Ca4Cu4Sb3As (I4mm) by DFT (PBEsol) => cell volume V (24 atoms) 512.7 Å³, volume per atom 21.36 Å³
Zn4(SH)S3Cl (Pmn21) by HSE06+D3 => conventional cell volume 764.4 Å³, number of formula units Z 4, volume per atom 19.11 Å³
PbHgF4 (Fddd) by DFT (r2SCAN) => unit cell volume (Z = 8) 754.1 Å³
SrTi2O5 (Cmcm) by DFT (r2SCAN) => unit cell volume (Z = 4) 390.1 Å³
Ca3Ti2SnO9 (Amm2) by DFT (PBE) => cell volume (30 atoms) 459.1 Å³
Ti4AlPbC2 (P-6m2) by DFT (LDA) => conventional cell volume (Z = 1) 111.4 Å³
SrBi2O6 (P-31m) by r²SCAN+rVV10 => unit cell volume (9 atoms) 142.0 Å³
CuTe (P4/nmm) by r²SCAN+rVV10 => unit cell volume 90.68 Å³, number of formula units Z 2, volume per atom 22.67 Å³
TaC (P63/mmc) by DFT (PBEsol) => cell volume 51.48 Å³, number of formula units Z 2
V2MoO8 (P21/m) by r²SCAN+rVV10 => cell volume V (132 atoms) 1758 Å³
Sr8InBi5 (I-4) by r²SCAN+rVV10 => unit cell volume (28 atoms) 1042 Å³
Zr2Ir3Sn (R-3m) by DFT (r2SCAN) => unit-cell volume (hexagonal axes) 319.7 Å³, number of atoms in the cell 18